According to DFT (r2SCAN), Cu on Ge(110) has an interfacial energy per unit area (γ_int) of 0.967 J/m².